Calculated properties

Formula & Symmetry & Case & Functional & Remark & Result \\
\hline
V6RhPd & Pm-3 & - & HSE & - & density of states within about 0.2 eV of the Fermi energy 0.796 states/eV per atom; G$_{VRH}$ 110.6 GPa; Hill-averaged Young's modulus 286.7 GPa; elastic tensor component C$_{11}$ 438.4 GPa; elastic tensor component C$_{12}$ 132.8 GPa; elastic tensor component C$_{44}$ 88.87 GPa \\
Li$_{2}$In & I4/mmm & - & r²SCAN & - & density of states within about 0.2 eV of the Fermi energy 0.237 states/eV per atom; average band velocity magnitude at E$_{F}$ 10.82 10⁵ m/s; ħω_p (directional average) 6.811 eV; unscreened plasma energy in the basal plane 7.964 eV; Drude plasma frequency for light polarized along c 3.511 eV; direction-averaged ρλ 12.42 10⁻¹⁶ Ω m² \\
Mg3Au4Al & P4/mmm & - & HSE & - & density of states within about 0.2 eV of the Fermi energy 0.258 states/eV per atom \\
CaZrIr2 & P4/mmm & -4.5% biaxial strain in the (001) plane, other dimensions held & r²SCAN & - & density of states within about 0.2 eV of the Fermi energy 0.303 states/eV per atom; strain energy 83.55 meV/atom; half-trace of the in-plane stress tensor (compression negative) -17.28 GPa \\
Mg$_{2}$Au$_{2}$Ag$_{3}$ & C2/m & - & r²SCAN & - & density of states within about 0.2 eV of the Fermi energy 0.253 states/eV per atom \\
LaAg2Pb2 & I4/mmm & - & LAK & - & density of states within about 0.2 eV of the Fermi energy 0.251 states/eV per atom \\
YbIr & - & (110)-oriented film, ~12 Å thick, outermost Ir replaced by Ag & HSE12 & - & density of states within about 0.2 eV of the Fermi energy 0.429 states/eV per atom \\
MgLaPd$_{2}$Ge$_{2}$ & P$\bar{3}$m1 & - & WC & - & density of states within about 0.2 eV of the Fermi energy 0.552 states/eV per atom \\
Ti$_{2}$Se & P6$_{3}$/mmc & - & r2SCAN+SOC & - & density of states within about 0.2 eV of the Fermi energy 0.659 states/eV per atom \\
CaZnGe & F$\bar{4}$3m & - & HSE & - & density of states within about 0.2 eV of the Fermi energy 0.059 states/eV per atom; G$_{VRH}$ 26.83 GPa; Hill-averaged Young's modulus 68.65 GPa; elastic tensor component C$_{11}$ 97.68 GPa; elastic tensor component C$_{12}$ 28.89 GPa; elastic tensor component C$_{44}$ 22.71 GPa \\
SrAl$_{2}$ & I4$_{1}$/amd & using the SrZn$_{2}$ cell parameters & BLYP & - & density of states within about 0.2 eV of the Fermi energy 0.697 states/eV per atom \\
NbAg & P4/mmm & - & r2SCAN-L & - & density of states within about 0.2 eV of the Fermi energy 0.972 states/eV per atom; average band velocity magnitude at E$_{F}$ 5.133 10⁵ m/s \\
LaMnSiN & P4/nmm & -2.4% axial strain in the [001] direction & GGA-PBEsol & - & density of states within about 0.2 eV of the Fermi energy 0.406 states/eV per atom; spin polarization P close to the Fermi level 17.50 %; largest atomic spin magnetic moment 1.440 μ_B; MCA energy (positive for easy-axis anisotropy) 0.023 meV/atom; magnetocrystalline anisotropy energy density (positive for an easy axis) 0.248 MJ/m³; orbital magnetic moment of the most magnetic element 0.026 μ_B \\
MgHf$_{2}$B$_{6}$ & P6/mmm & - & MS-B86bl & - & density of states within about 0.2 eV of the Fermi energy 0.158 states/eV per atom \\
HfRuCuSi$_{2}$ & I$\bar{4}$m2 & +2.25% (001) biaxial strain & HSE & - & density of states within about 0.2 eV of the Fermi energy 0.508 states/eV per atom; strain energy 11.40 meV/atom; half-trace of the in-plane stress tensor (compression negative) 5.350 GPa \\
Fe$_{5}$GaGe$_{2}$ & I4/mmm & - & DFT-LDA & - & density of states within about 0.2 eV of the Fermi energy 0.546 states/eV per atom; spin polarization P close to the Fermi level 11.96 %; G$_{VRH}$ 122.2 GPa; Hill-averaged Young's modulus 315.0 GPa; elastic tensor component C$_{11}$ 374.0 GPa; elastic tensor component C$_{12}$ 189.2 GPa \\
CuAsSe$_{4}$ & C2/m & - & rev-vdW-DF2 & - & density of states within about 0.2 eV of the Fermi energy 0.543 states/eV per atom \\
Mo$_{2}$Pd$_{5}$Ir & Amm2 & - & DFT-LDA & - & density of states within about 0.2 eV of the Fermi energy 0.777 states/eV per atom \\
1T-SiTe$_{2}$ & - & uniaxially strained by +2.4% along [1$\bar{1}$00], zero transverse strain & MN15-L & - & density of states within about 0.2 eV of the Fermi energy 0.345 states/eV per atom; average band velocity magnitude at E$_{F}$ 4.235 10⁵ m/s \\
YZr$_{8}$ & P6/mmm & using the ScZr$_{8}$ cell parameters & GGA-PBEsol & - & density of states within about 0.2 eV of the Fermi energy 0.753 states/eV per atom \\
Ge4C & R3m & +2% biaxial strain in the (0001) plane & r2SCAN+SOC & - & density of states within about 0.2 eV of the Fermi energy 0.087 states/eV per atom; strain energy 8.863 meV/atom; half-trace of the in-plane stress tensor (compression negative) 3.720 GPa \\
A15 V3Sn & Pm-3n & -3.6% uniaxial strain along [111] & r2SCAN+SOC & - & density of states within about 0.2 eV of the Fermi energy 1.272 states/eV per atom; strain energy 3.089 meV/atom; applied uniaxial stress (σ > 0 for tension) -2.419 GPa \\
TiCu$_{2}$Al & P6$_{3}$/mmc & (10$\bar{1}$0) face, 7.1 Å thick layer & GGA-PBEsol & - & density of states within about 0.2 eV of the Fermi energy 0.834 states/eV per atom \\
rhombohedral SmOF & - & (0001) face, 6.4 Å thick layer & GGA-PBEsol & - & density of states within about 0.2 eV of the Fermi energy 2.233 states/eV per atom; spin polarization P close to the Fermi level 100 %; largest atomic spin magnetic moment 4.973 μ_B \\
Nb3TaMo4 & P4/mmm & - & rev-vdW-DF2 & - & density of states within about 0.2 eV of the Fermi energy 0.645 states/eV per atom \\
Os$_{2}$O$_{5}$ & C2/m & - & rSCAN & - & density of states within about 0.2 eV of the Fermi energy 0.320 states/eV per atom \\
Ti4AuAl3 & P4/mmm & - & r²SCAN & - & density of states within about 0.2 eV of the Fermi energy 0.841 states/eV per atom \\
YRh$_{2}$Sn & I4/mmm & - & GGA-PBEsol & - & density of states within about 0.2 eV of the Fermi energy 0.376 states/eV per atom; average band velocity magnitude at E$_{F}$ 5.570 10⁵ m/s; G$_{VRH}$ 56.05 GPa; Hill-averaged Young's modulus 150.0 GPa; elastic tensor component C$_{11}$ 208.8 GPa; elastic tensor component C$_{12}$ 115.7 GPa \\
In$_{2}$GaNSb$_{2}$ & P3m1 & +3% (11$\bar{2}$0) biaxial strain, out-of-plane dimension fixed & r²SCAN & doubtful: the average over energy may be far from the value at the Fermi level itself, and can even change the other way & density of states within about 0.2 eV of the Fermi energy 0.194 states/eV per atom \\
BaNiS3 & P63/mmc & - & GGA-PBEsol & - & density of states within about 0.2 eV of the Fermi energy 0.353 states/eV per atom \\
B2 RuAl & Pm-3m & - & HSE & - & density of states within about 0.2 eV of the Fermi energy 0.627 states/eV per atom; average band velocity magnitude at E$_{F}$ 6.757 10⁵ m/s \\
purple plague (AuAl2) & Fm-3m & +1% biaxial strain in the (111) plane & GGA-PBEsol & - & density of states within about 0.2 eV of the Fermi energy 0.307 states/eV per atom; average band velocity magnitude at E$_{F}$ 10.77 10⁵ m/s; strain energy 1.685 meV/atom; half-trace of the in-plane stress tensor (compression negative) 1.733 GPa \\